Computed values

Formula  Symmetry  System  Method  Remark  Result
AgMnZr2  P4/mmm, tetragonal  -  r²SCAN  -  incompressibility 95 GPa
MoWSe4  Cmm2, orthorhombic  H_{i} center, growth conditions giving the lowest defect formation energy  r2SCAN+rVV10 with HSE06 band edges  further charges may be stable  formation energy (charge +1, Fermi level at VBM) 0.84 eV; formation energy (charge 0, Fermi level at VBM) 1.86 eV